K3Bi(0001) [P63/mmc] covered by Ag(111) [Fm-3m] was studied in r2SCAN+rVV10, where its shortest distance across equals 2.99 Å and its interface dipole equals 2.61 eV.
Within r2SCAN+rVV10, PtO2(110) [Pnnm] covered by Bi3Se4(0001) [R-3m] is found to have a shortest distance across of 2.13 Å and an interface dipole of -2.17 eV.
Within r2SCAN+rVV10, MgGeP2(001) [I-42d] covered by BaZrO3(100) [Pm-3m] is found to have a shortest distance across of 1.73 Å.
I4/mmm MoSi2(101) on R-3m CaCN2(01-12) was studied in r2SCAN+rVV10, where its shortest distance across equals 1.84 Å and its interface dipole equals 2.49 eV.
P-3m1 Sb2Te(0001) on I4/mmm Bi2O2Se(103) was studied in r2SCAN+rVV10, where its shortest distance across equals 3.15 Å.
P63/mmc Ti(0001) on I41md NbAs(001) was studied in r2SCAN+rVV10, where its shortest distance across equals 2.57 Å.
Within r2SCAN+rVV10, Y2SiO5(20-1) [C2/c] covered by Ni2Si(100) [Pnma] is found to have a shortest distance across of 1.73 Å and an interface dipole of 1.60 eV.
Within r2SCAN+rVV10, GaP(110) [F-43m] covered by Pd(110) [Fm-3m] is found to have a shortest distance across of 2.23 Å and an interface dipole of 0.02 eV.
LaAlO3(01-12) [R-3c] covered by Ni3Si(100) [Pm-3m] was studied in r2SCAN+rVV10, where its shortest distance across equals 1.95 Å.
Within r2SCAN+rVV10, InSb(110) [F-43m] covered by VIr3(110) [Pm-3m] is found to have a shortest distance across of 2.66 Å and an interface dipole of 0.432 eV.
Within r2SCAN+rVV10, PbSe(110) [Fm-3m] covered by NiSi2(110) [Fm-3m] is found to have a shortest distance across of 2.44 Å.
SiO2(001) [P43212] covered by PtSn(10-10) [P63/mmc] was studied in r2SCAN+rVV10, where its shortest distance across equals 2.01 Å.